DFT results

Sr3UN4 (P2/c, no. 13) was studied in r²SCAN, where its bulk over shear modulus equals 1.82, its longitudinal sound speed equals 5.22 km/s, its transverse sound speed equals 2.94 km/s, its mean sound speed equals 3.27 km/s, its Debye temperature equals 377 K and its minimum lattice thermal conductivity equals 0.93 W/(m K).